formula & space group & method & remark & net magnetic moment [μB per formula unit] \\
\hline
NbMoF6 & P4/mmm, no. 123 & GGA-PBEsol & doubtful; other calculations of this phase find no net moment & 1.00 \\
full-Heusler Fe2NbGa & Fm-3m, no. 225 & r²SCAN & - & 0.00 \\
Ag2CuAlO4 & P2/m, no. 10 & r²SCAN & - & 0.00 \\
Co2Au3Al3 & P4/mmm, no. 123 & r²SCAN & the magnetic order is undecided & 1.32 \\
PtCu3 & I4132, no. 214 & r²SCAN & - & 0.00 \\
CrMn2 & P-3m1 & r²SCAN & - & 0.00 \\
CrPb2 & I4/mmm & GGA-PBEsol & not the ground state & 3.72 \\
TiIrGa & P63/mmc, no. 194 & GGA-PBE & - & 0.00 \\
Sr3BiN & Pm-3m, no. 221 & r2SCAN+rVV10 & - & 0.00 \\
MgRuCo2C & P4/mmm, no. 123 & GGA-PBEsol & other calculations of this phase find no net moment & 1.80 \\
MnNiGeSn & F-43m, no. 216 & MS2 & another spin order may be lower & 4.54 \\
V7O15 & P1, no. 1 & r²SCAN & the magnetic order is undecided & 3.00 \\
Mo2WFe3Ge2 & Pmm2, no. 25 & GGA-PBEsol & another spin order may be lower & 5.99 \\
Lu5Pb3Ge & Cmc21, no. 36 & r²SCAN & - & 0.00 \\
KMoReO6 & P4mm & r²SCAN & - & 0.00 \\
KPbFe2O3F3 & R32 & r2SCAN+U & - & 0.00 \\
MnFeNi4Cu2N2 & I4/mmm & r²SCAN & not the ground state & 7.27 \\
Na3CrO4 & I-42m, no. 121 & r2SCAN+rVV10 & - & 1.00 \\
Fe7Co & R-3m, no. 166 & r²SCAN & - & 20.26 \\
TlSeS & C2, no. 5 & r2SCAN+rVV10 & - & 0.00 \\
Ti3CrN4 & P4/mmm, no. 123 & HSE & another spin order may be lower & 2.62 \\
Ta3AlC2 MAX phase & - & r²SCAN & - & 0.00 \\
VCoB3 & Cmcm, no. 63 & r²SCAN & - & 0.00 \\
HgCd2ZnSe4 & I-42m & HSE & - & 0.00 \\
IrCoNiAl3 & P3m1, no. 156 & GGA-PBEsol & another spin order may be lower & 0.53 \\
Ag2BeSnSe4 & I-4, no. 82 & r²SCAN & - & 0.00 \\
KGeI3 & P21/m, no. 11 & r2SCAN+rVV10 & - & 0.00 \\
FeP4 & P21/c, no. 14 & GGA-PBE & - & 0.00 \\
YTa3O9 & P21, no. 4 & r²SCAN & - & 0.00 \\
CrAu2Pd & P4/mmm, no. 123 & LDA+SOC & other calculations of this phase find no net moment & 4.08 \\
ZrNb2C3 & Immm & GGA-PBEsol & - & 0.00 \\
Y3FePd12 & P4/mmm, no. 123 & r²SCAN & - & 0.00 \\